Computed values

## Cu2GaAl2 (space group No. 164)
DFT-HSE06 results
unit cell volume (5 atoms): 74.65 Å³
volume per atom: 14.93 Å³

## Ba2MoWO8 (space group No. 82)
PET-OMAD-S (machine-learned potential) results
unit cell volume: 395.9 Å³
number of formula units Z: 2

## La2ZnNiO6 (space group No. 148)
DFT-r2SCAN results
unit cell volume (hexagonal axes): 345.0 Å³
number of formula units Z: 3
volume per atom: 11.50 Å³

## InB2N3 (space group P3m1)
DFT-r2SCAN results
unit cell volume: 105.1 Å³
number of formula units Z: 2